DFT results

crystal  symmetry  case  theory  total magnetic moment of the cell with one extra H atom relative to the pristine cell [μ_B]
InZnAu4Ca  I-4m2, #119  hydrogen interstitial  MS2  0.00
Al2Re2GeSi  P4mm, #99  hydrogen interstitial  DFT (r2SCAN)  0.00